compound	space group	system	method	remark	result
2H-CSi	P63mc	hydrogen interstitial defect (H_i)	r2SCAN with HSE06 band edges	-	emission bandwidth at room temperature for electron capture by a center of charge 0 0.59 eV
Ac3IS8Si2	C2/c	magnesium atom occupying an actinium lattice site (MgAc), crystallographic site 8f, atomic coordinates (0.2, 0.38, 0.68)	r2SCAN+rVV10 with HSE06 band edges	-	emission bandwidth at room temperature for electron capture by a center of charge 0 0.55 eV
O5V2	Pnma	lithium interstitial defect (Li_i)	r2SCAN+rVV10 with HSE06 band edges	further charges may be stable	emission bandwidth at room temperature for hole capture by a center of charge 0 0.43 eV
Na3BP2	P21/c	Na vacancy, site 4e at 0.22 0.03 0.39	r2SCAN with HSE06 band edges	further charges may be stable	emission bandwidth at room temperature for electron capture by a center of charge 0 0.36 eV